PtGeSe in Pca21, temperature: 300 / self-consistent phonons (a learned potential corrected by r2SCAN+rVV10, on DFT's structure as the potential relaxed it when warm) / SCPH phonon free energy at 300 K using a machine-learned potential corrected to r2SCAN -13.9 meV atom⁻¹ / vibrational entropy at 300 K by SCPH in a potential corrected to r2SCAN 93.3 J/(mol K) / lowest temperature of dynamical stability from SCPH with an r2SCAN-corrected MLIP 0.0 K / lattice anharmonicity σ at 300 K (SCPH with an r²SCAN-corrected force field, zero-point effects omitted) 0.14
cubic SnOs in P2₁3, temperature: 300 / self-consistent phonons (a learned potential corrected by r2SCAN, on DFT's structure as the potential relaxed it when warm) / SCPH phonon free energy at 300 K using a machine-learned potential corrected to r2SCAN -35.3 meV atom⁻¹ / vibrational entropy at 300 K by SCPH in a potential corrected to r2SCAN 75.4 J/(mol K) / lowest temperature of dynamical stability from SCPH with an r2SCAN-corrected MLIP 0.0 K / lattice anharmonicity σ at 300 K (SCPH with an r²SCAN-corrected force field, zero-point effects omitted) 0.19
BaMg3Si4O12 in C2, temperature: 300 / self-consistent phonons (a learned potential corrected by r2SCAN, on DFT's structure as the potential relaxed it when warm) / SCPH phonon free energy at 300 K using a machine-learned potential corrected to r2SCAN 67.5 meV atom⁻¹ / vibrational entropy at 300 K by SCPH in a potential corrected to r2SCAN 302 J/(mol K) / lowest temperature of dynamical stability from SCPH with an r2SCAN-corrected MLIP 0.0 K / lattice anharmonicity σ at 300 K (SCPH with an r²SCAN-corrected force field, zero-point effects omitted) 0.18
Li2Zr2Rh2TlSb in I-42d, temperature: 300 / self-consistent phonons (a learned potential corrected by r2SCAN+rVV10, on DFT's structure as the potential relaxed it when warm) / SCPH phonon free energy at 300 K using a machine-learned potential corrected to r2SCAN -8.5 meV atom⁻¹ / vibrational entropy at 300 K by SCPH in a potential corrected to r2SCAN 240.0 J/(mol K) / lowest temperature of dynamical stability from SCPH with an r2SCAN-corrected MLIP 0.0 K / lattice anharmonicity σ at 300 K (SCPH with an r²SCAN-corrected force field, zero-point effects omitted) 0.16